When YGa4 (Imma) is calculated with r2SCAN meta-GGA, the stiffness coefficient c44 is 38.6 GPa, the stiffness coefficient c55 is 25.6 GPa and the stiffness coefficient c66 is 48.8 GPa. We ran r2SCAN meta-GGA on Mg2VN3 (Cmc21) and found that its stiffness coefficient c11 is 249 GPa, its stiffness coefficient c12 is 102 GPa, its stiffness coefficient c13 is 105 GPa, its stiffness coefficient c22 is 246 GPa, its stiffness coefficient c23 is 120 GPa and its stiffness coefficient c33 is 137 GPa. We ran r2SCAN meta-GGA on Al₃AgLa₂ (#194) and found that its stiffness coefficient c11 is 135 GPa, its stiffness coefficient c12 is 43.0 GPa, its stiffness coefficient c13 is 42.9 GPa, its stiffness coefficient c33 is 123 GPa and its stiffness coefficient c44 is 40.6 GPa. When C₁₆H₁₈CuO₁₀ (#2) is calculated with r²SCAN+rVV10, the stiffness coefficient c24 is -16.3 GPa, the stiffness coefficient c25 is -4.7 GPa, the stiffness coefficient c26 is 11.1 GPa, the stiffness coefficient c34 is -17.3 GPa, the stiffness coefficient c35 is -6.2 GPa and the stiffness coefficient c36 is 8.7 GPa. We ran r2SCAN meta-GGA on GaSi₃C₃N (#6) and found that its stiffness coefficient c46 is -1.0 GPa. We ran PBEsol+U on Rh₃CuCa₂O₈ (#8) and found that its stiffness coefficient c11 is 196 GPa, its stiffness coefficient c12 is 122 GPa, its stiffness coefficient c13 is 77.2 GPa, its stiffness coefficient c22 is 257 GPa, its stiffness coefficient c23 is 86.1 GPa and its stiffness coefficient c33 is 160 GPa. We ran r²SCAN+rVV10 on Ca₅Te₄Se (#71) and found that its stiffness coefficient c11 is 80.4 GPa, its stiffness coefficient c12 is 15.0 GPa, its stiffness coefficient c13 is 35.3 GPa, its stiffness coefficient c22 is 99.5 GPa, its stiffness coefficient c23 is 15.0 GPa and its stiffness coefficient c33 is 80.4 GPa. When La₆Sb₃AsP₂ (#12) is calculated with r²SCAN+rVV10, the stiffness coefficient c46 is -10.0 GPa. We ran r2SCAN meta-GGA on InRu₂P (#59) and found that its stiffness coefficient c11 is 223 GPa, its stiffness coefficient c12 is 118 GPa, its stiffness coefficient c13 is 119 GPa, its stiffness coefficient c22 is 357 GPa, its stiffness coefficient c23 is 101 GPa and its stiffness coefficient c33 is 290 GPa. When MoK₂As₂O₉ (#14) is calculated with r2SCAN meta-GGA, the stiffness coefficient c11 is 59.6 GPa, the stiffness coefficient c12 is 11.5 GPa, the stiffness coefficient c13 is 34.8 GPa, the stiffness coefficient c22 is 52.5 GPa, the stiffness coefficient c23 is 20.4 GPa and the stiffness coefficient c33 is 127 GPa. When Cu₂Ni₃Ba (#191) is calculated with r2SCAN meta-GGA, the stiffness coefficient c11 is 145 GPa, the stiffness coefficient c12 is 73.9 GPa, the stiffness coefficient c13 is 79.9 GPa, the stiffness coefficient c33 is 190 GPa and the stiffness coefficient c44 is 51.4 GPa. We ran r2SCAN meta-GGA on Al₄Rh₅Ta (#123) and found that its stiffness coefficient c11 is 401 GPa, its stiffness coefficient c12 is 128 GPa, its stiffness coefficient c13 is 150 GPa, its stiffness coefficient c33 is 376 GPa, its stiffness coefficient c44 is 130 GPa and its stiffness coefficient c66 is 110 GPa. When Zr2N2Se (P-3m1) is calculated with r2SCAN meta-GGA, the stiffness coefficient c11 is 270 GPa, the stiffness coefficient c12 is 128 GPa, the stiffness coefficient c13 is 93.1 GPa, the stiffness coefficient c33 is 263 GPa, the stiffness coefficient c44 is 96.3 GPa and the stiffness coefficient c14 is 13.8 GPa. We ran r2SCAN meta-GGA on Mg₂CaAsP (#156) and found that its stiffness coefficient c11 is 120 GPa, its stiffness coefficient c12 is 38.0 GPa, its stiffness coefficient c13 is 27.6 GPa, its stiffness coefficient c33 is 101 GPa, its stiffness coefficient c44 is 46.4 GPa and its stiffness coefficient c14 is -1.1 GPa. When ZrHf₃C₂Te₂ (#156) is calculated with r2SCAN meta-GGA, the stiffness coefficient c11 is 269 GPa, the stiffness coefficient c12 is 77.7 GPa, the stiffness coefficient c13 is 88.3 GPa, the stiffness coefficient c33 is 290 GPa, the stiffness coefficient c44 is 113 GPa and the stiffness coefficient c14 is -0.2 GPa. We ran r²SCAN+rVV10 on C8H13NO2 (P21) and found that its stiffness coefficient c46 is -2.7 GPa. When MoCuO₄ (#2) is calculated with r2SCAN meta-GGA, the stiffness coefficient c45 is 9.2 GPa, the stiffness coefficient c46 is 2.2 GPa and the stiffness coefficient c56 is -9.9 GPa. We ran r2SCAN meta-GGA on GaMoVC (#186) and found that its stiffness coefficient c11 is 345 GPa, its stiffness coefficient c12 is 94.8 GPa, its stiffness coefficient c13 is 149 GPa, its stiffness coefficient c33 is 312 GPa and its stiffness coefficient c44 is 153 GPa. When LiMo₃O₁₆P₃ (#2) is calculated with r²SCAN+U, the stiffness coefficient c24 is 14.9 GPa, the stiffness coefficient c25 is 5.2 GPa, the stiffness coefficient c26 is -1.8 GPa, the stiffness coefficient c34 is 3.1 GPa, the stiffness coefficient c35 is 10.7 GPa and the stiffness coefficient c36 is 0.6 GPa. When BiCa₂ (#139) is calculated with r²SCAN+rVV10, the stiffness coefficient c11 is 64.8 GPa, the stiffness coefficient c12 is 17.3 GPa, the stiffness coefficient c13 is 16.9 GPa, the stiffness coefficient c33 is 91.4 GPa, the stiffness coefficient c44 is 25.5 GPa and the stiffness coefficient c66 is 31.8 GPa. We ran r2SCAN meta-GGA on Sn₃Ba (#194) and found that its stiffness coefficient c11 is 52.0 GPa, its stiffness coefficient c12 is 24.7 GPa, its stiffness coefficient c13 is 21.4 GPa, its stiffness coefficient c33 is 57.3 GPa and its stiffness coefficient c44 is 16.8 GPa. When Al₄InNi₅ (#123) is calculated with r2SCAN meta-GGA, the stiffness coefficient c11 is 216 GPa, the stiffness coefficient c12 is 141 GPa, the stiffness coefficient c13 is 142 GPa, the stiffness coefficient c33 is 215 GPa, the stiffness coefficient c44 is 108 GPa and the stiffness coefficient c66 is 115 GPa. When ZnPt₃Mg₂ (#164) is calculated with r2SCAN meta-GGA (remark: elastically unstable), the stiffness coefficient c11 is 212 GPa, the stiffness coefficient c12 is 151 GPa, the stiffness coefficient c13 is 91.3 GPa, the stiffness coefficient c33 is 274 GPa, the stiffness coefficient c44 is -25.1 GPa and the stiffness coefficient c14 is -81.2 GPa. When AgPdMgSr (#160) is calculated with r2SCAN meta-GGA, the stiffness coefficient c11 is 88.8 GPa, the stiffness coefficient c12 is 35.5 GPa, the stiffness coefficient c13 is 24.1 GPa, the stiffness coefficient c33 is 57.2 GPa, the stiffness coefficient c44 is 19.0 GPa and the stiffness coefficient c14 is -0.6 GPa. We ran r²SCAN and PBEsol+U on Fe₂CaSrAs₂F₂ (#99) and found that its stiffness coefficient c11 is 133 GPa, its stiffness coefficient c12 is 39.5 GPa, its stiffness coefficient c13 is 47.3 GPa, its stiffness coefficient c33 is 93.7 GPa, its stiffness coefficient c44 is 44.0 GPa and its stiffness coefficient c66 is 45.1 GPa. When La₃P₂S (#71) is calculated with r²SCAN+rVV10, the stiffness coefficient c11 is 143 GPa, the stiffness coefficient c12 is 27.4 GPa, the stiffness coefficient c13 is 74.5 GPa, the stiffness coefficient c22 is 192 GPa, the stiffness coefficient c23 is 27.2 GPa and the stiffness coefficient c33 is 140 GPa. When AlGaMgO₄ (#91) is calculated with r2SCAN meta-GGA, the stiffness coefficient c11 is 349 GPa, the stiffness coefficient c12 is 75.2 GPa, the stiffness coefficient c13 is 156 GPa, the stiffness coefficient c33 is 266 GPa, the stiffness coefficient c44 is 137 GPa and the stiffness coefficient c66 is 56.4 GPa. We ran r2SCAN meta-GGA on CrMoNb₂ (#123) and found that its stiffness coefficient c11 is 337 GPa, its stiffness coefficient c12 is 104 GPa, its stiffness coefficient c13 is 96.5 GPa, its stiffness coefficient c33 is 312 GPa, its stiffness coefficient c44 is 38.0 GPa and its stiffness coefficient c66 is 49.6 GPa. We ran r2SCAN meta-GGA on Ga₄As₃P (#215) and found that its stiffness coefficient c11 is 123 GPa, its stiffness coefficient c12 is 52.6 GPa and its stiffness coefficient c44 is 63.3 GPa. We ran r2SCAN meta-GGA on Sn₃Rh₅ (#65) and found that its stiffness coefficient c11 is 286 GPa, its stiffness coefficient c12 is 141 GPa, its stiffness coefficient c13 is 161 GPa, its stiffness coefficient c22 is 268 GPa, its stiffness coefficient c23 is 137 GPa and its stiffness coefficient c33 is 303 GPa. We ran r2SCAN meta-GGA on ZrOSe (P213) and found that its stiffness coefficient c11 is 198 GPa, its stiffness coefficient c12 is 101 GPa and its stiffness coefficient c44 is 59.8 GPa. We ran r²SCAN+rVV10 on C₆H₁₅AgF₆N₃P (#2) and found that its stiffness coefficient c44 is 6.3 GPa, its stiffness coefficient c55 is 10.1 GPa, its stiffness coefficient c66 is 7.3 GPa, its stiffness coefficient c14 is -1.4 GPa, its stiffness coefficient c15 is 2.3 GPa and its stiffness coefficient c16 is -0.1 GPa.